Simulation summary

Pb3SnTe4 (#123), (110) face | RPBE | adsorption energy of atomic oxygen at the GGA-RPBE level 1.73 eV